r2SCAN+U run on Sr₂MnSbO₆ (I4/m) finished: Sr root mean square displacement (1D RMSD) at 0 K = 0.040 Å, Mn root mean square displacement (1D RMSD) at 0 K = 0.037 Å, Sb root mean square displacement (1D RMSD) at 0 K = 0.028 Å, O root mean square displacement (1D RMSD) at 0 K = 0.059 Å
r2SCAN+rVV10 run on Rb₂PbTh₂Te₆ (C2/m) finished: Rb root mean square displacement (1D RMSD) at 0 K = 0.056 Å, Pb root mean square displacement (1D RMSD) at 0 K = 0.043 Å, Th root mean square displacement (1D RMSD) at 0 K = 0.035 Å, Te root mean square displacement (1D RMSD) at 0 K = 0.043 Å
DFT (r2SCAN) run on SrCuSbOSe₂ (P2₁/m) finished: Sr root mean square displacement (1D RMSD) at 0 K = 0.044 Å, Cu root mean square displacement (1D RMSD) at 0 K = 0.056 Å, Sb root mean square displacement (1D RMSD) at 0 K = 0.042 Å, O root mean square displacement (1D RMSD) at 0 K = 0.059 Å, Se root mean square displacement (1D RMSD) at 0 K = 0.045 Å
DFT (r2SCAN) run on CaTeO4 (Pbcn) finished: Ca root mean square displacement (1D RMSD) at 0 K = 0.049 Å, Te root mean square displacement (1D RMSD) at 0 K = 0.030 Å, O root mean square displacement (1D RMSD) at 0 K = 0.057 Å
DFT (r2SCAN) run on Zr₃In (Pm3̄m) finished: Zr root mean square displacement (1D RMSD) at 0 K = 0.038 Å, In root mean square displacement (1D RMSD) at 0 K = 0.036 Å
DFT (r2SCAN) run on ordered Mg₀.₅Hg₀.₅S (R3m) finished: Mg root mean square displacement (1D RMSD) at 0 K = 0.061 Å, Hg root mean square displacement (1D RMSD) at 0 K = 0.047 Å, S root mean square displacement (1D RMSD) at 0 K = 0.055 Å
DFT (r2SCAN) run on SrZrSi₃O₉ (P6̄c2) finished: Sr root mean square displacement (1D RMSD) at 0 K = 0.046 Å, Zr root mean square displacement (1D RMSD) at 0 K = 0.034 Å, Si root mean square displacement (1D RMSD) at 0 K = 0.041 Å, O root mean square displacement (1D RMSD) at 0 K = 0.058 Å
r2SCAN+rVV10 run on ScPSe₂S₂ (P1̄) finished: Sc root mean square displacement (1D RMSD) at 0 K = 0.050 Å, P root mean square displacement (1D RMSD) at 0 K = 0.048 Å, Se root mean square displacement (1D RMSD) at 0 K = 0.048 Å, S root mean square displacement (1D RMSD) at 0 K = 0.054 Å
DFT (r2SCAN) run on BaCu2F7 (C2/c) finished: Ba root mean square displacement (1D RMSD) at 0 K = 0.039 Å, Cu root mean square displacement (1D RMSD) at 0 K = 0.040 Å, F root mean square displacement (1D RMSD) at 0 K = 0.064 Å
r2SCAN+rVV10 run on LiSb₂F₇ (Pnma) finished: Li root mean square displacement (1D RMSD) at 0 K = 0.085 Å, Sb root mean square displacement (1D RMSD) at 0 K = 0.039 Å, F root mean square displacement (1D RMSD) at 0 K = 0.071 Å
DFT (r2SCAN) run on MgSnF6 (R-3) finished: Mg root mean square displacement (1D RMSD) at 0 K = 0.051 Å, Sn root mean square displacement (1D RMSD) at 0 K = 0.034 Å, F root mean square displacement (1D RMSD) at 0 K = 0.065 Å
DFT (r2SCAN) run on Ga₂Si₂O₇ (P2₁/c) finished: Ga root mean square displacement (1D RMSD) at 0 K = 0.037 Å, Si root mean square displacement (1D RMSD) at 0 K = 0.040 Å, O root mean square displacement (1D RMSD) at 0 K = 0.055 Å